Within r2SCAN+rVV10, CsTl2CdCl5 in I4/mcm is found to have an average vibrational frequency of the cesium atoms of 58 cm⁻¹, an average vibrational frequency of the thallium atoms of 41 cm⁻¹, an average vibrational frequency of the cadmium atoms of 105 cm⁻¹ and an average vibrational frequency of the chlorine atoms of 132 cm⁻¹.
Ba5PtSe4 in I4/mmm was studied in r2SCAN+rVV10, where its average vibrational frequency of the barium atoms equals 85 cm⁻¹, its average vibrational frequency of the platinum atoms equals 53 cm⁻¹ and its average vibrational frequency of the selenium atoms equals 111 cm⁻¹.
Within r2SCAN+rVV10, silver iodide-IV is found to have an average vibrational frequency of the silver atoms of 63 cm⁻¹ and an average vibrational frequency of the iodine atoms of 82 cm⁻¹.
SrO in P63/mmc was studied in r2SCAN meta-GGA, where its average vibrational frequency of the strontium atoms equals 147 cm⁻¹ and its average vibrational frequency of the oxygen atoms equals 303 cm⁻¹.
Within r2SCAN+rVV10, Zn2SiTe4 in I-42m is found to have an average vibrational frequency of the zinc atoms of 138 cm⁻¹, an average vibrational frequency of the silicon atoms of 321 cm⁻¹ and an average vibrational frequency of the tellurium atoms of 108 cm⁻¹.
Within r2SCAN meta-GGA, BaCaSn in P4/nmm is found to have an average vibrational frequency of the barium atoms of 63 cm⁻¹, an average vibrational frequency of the calcium atoms of 159 cm⁻¹ and an average vibrational frequency of the tin atoms of 88 cm⁻¹.
Within r2SCAN+rVV10, Tl2PaBr6 in P21/c is found to have an average vibrational frequency of the thallium atoms of 37 cm⁻¹, an average vibrational frequency of the protactinium atoms of 102 cm⁻¹ and an average vibrational frequency of the bromine atoms of 92 cm⁻¹.
Within r2SCAN meta-GGA, VAsO4 in P21/c is found to have an average vibrational frequency of the vanadium atoms of 277 cm⁻¹, an average vibrational frequency of the arsenic atoms of 325 cm⁻¹ and an average vibrational frequency of the oxygen atoms of 468 cm⁻¹.
NiMnO2(OH) in Cmc21 was studied in r2SCAN+U, where its average vibrational frequency of the nickel atoms equals 232 cm⁻¹, its average vibrational frequency of the manganese atoms equals 281 cm⁻¹, its average vibrational frequency of the oxygen atoms equals 457 cm⁻¹ and its average vibrational frequency of the hydrogen atoms equals 1658 cm⁻¹.
Within r2SCAN meta-GGA, NdTm3S6 in P21/m is found to have an average vibrational frequency of the neodymium atoms of 112 cm⁻¹, an average vibrational frequency of the thulium atoms of 106 cm⁻¹ and an average vibrational frequency of the sulfur atoms of 240 cm⁻¹.
Ta3Co5B2 in P4/mbm was studied in r2SCAN meta-GGA, where its average phonon wavenumber equals 256 cm⁻¹, its first-moment Debye temperature equals 491 K, its widest gap in the phonon density of states equals 106 cm⁻¹, its zero-point vibrational energy equals 47.6 meV/atom and its specific isochoric heat capacity c_v at T = 298 K equals 0.250 kJ/(kg K).
Within r2SCAN+U+rVV10, InCrF4 in C2/m is found to have an average vibrational frequency of the indium atoms of 72 cm⁻¹, an average vibrational frequency of the chromium atoms of 336 cm⁻¹ and an average vibrational frequency of the fluorine atoms of 307 cm⁻¹.
SnSiP3 in Pnma was studied in r2SCAN meta-GGA, where its average vibrational frequency of the tin atoms equals 99 cm⁻¹, its average vibrational frequency of the silicon atoms equals 327 cm⁻¹ and its average vibrational frequency of the phosphorus atoms equals 272 cm⁻¹.
strontium dodecahydro-closo-dodecaborate (SrB12H12) in P31c was studied in r2SCAN meta-GGA, where its average vibrational frequency of the strontium atoms equals 99 cm⁻¹, its average vibrational frequency of the boron atoms equals 726 cm⁻¹ and its average vibrational frequency of the hydrogen atoms equals 1388 cm⁻¹.
Within r2SCAN+U, CoRhAsO6 in P-31c is found to have an average phonon wavenumber of 405 cm⁻¹, a first-moment Debye temperature of 776 K, a widest gap in the phonon density of states of 46 cm⁻¹, a zero-point vibrational energy of 75.3 meV/atom and a specific isochoric heat capacity c_v at T = 298 K of 0.486 kJ/(kg K).
Within r2SCAN+rVV10, americium oxybromide (AmOBr) in P4/nmm is found to have an average phonon wavenumber of 191 cm⁻¹, a first-moment Debye temperature of 366 K, a widest gap in the phonon density of states of 118 cm⁻¹, a zero-point vibrational energy of 35.5 meV/atom and a specific isochoric heat capacity c_v at T = 298 K of 0.200 kJ/(kg K).
Cd3PCl3 in P-3m1 was studied in r2SCAN+rVV10, where its average vibrational frequency of the cadmium atoms equals 92 cm⁻¹, its average vibrational frequency of the phosphorus atoms equals 311 cm⁻¹ and its average vibrational frequency of the chlorine atoms equals 149 cm⁻¹.
AgIn(SeO4)2 in C2/m was studied in r2SCAN meta-GGA, where its average vibrational frequency of the silver atoms equals 73 cm⁻¹, its average vibrational frequency of the indium atoms equals 163 cm⁻¹, its average vibrational frequency of the selenium atoms equals 334 cm⁻¹ and its average vibrational frequency of the oxygen atoms equals 439 cm⁻¹.
zinc-blende MnSe in F-43m was studied in r2SCAN meta-GGA, where its average vibrational frequency of the manganese atoms equals 160 cm⁻¹ and its average vibrational frequency of the selenium atoms equals 141 cm⁻¹.
Within r2SCAN meta-GGA, Ti7TaC8 in Fm-3m is found to have an average vibrational frequency of the titanium atoms of 301 cm⁻¹, an average vibrational frequency of the tantalum atoms of 167 cm⁻¹ and an average vibrational frequency of the carbon atoms of 596 cm⁻¹.
Within r2SCAN+rVV10, CuAlCr4Te8 in F-43m is found to have an average vibrational frequency of the copper atoms of 123 cm⁻¹, an average vibrational frequency of the aluminum atoms of 275 cm⁻¹, an average vibrational frequency of the chromium atoms of 208 cm⁻¹ and an average vibrational frequency of the tellurium atoms of 116 cm⁻¹.
hafnium disulfide (HfS2) in Fd-3m was studied in r2SCAN meta-GGA, where its average vibrational frequency of the hafnium atoms equals 110 cm⁻¹ and its average vibrational frequency of the sulfur atoms equals 259 cm⁻¹.
Within r2SCAN+rVV10, cadmium sulfide (CdS) in P42/mnm is found to have an average vibrational frequency of the cadmium atoms of 99 cm⁻¹ and an average vibrational frequency of the sulfur atoms of 245 cm⁻¹.
Within r2SCAN meta-GGA, sodium persulfate (Na2S2O8) in P-1 is found to have an average vibrational frequency of the sodium atoms of 166 cm⁻¹, an average vibrational frequency of the sulfur atoms of 674 cm⁻¹ and an average vibrational frequency of the oxygen atoms of 506 cm⁻¹.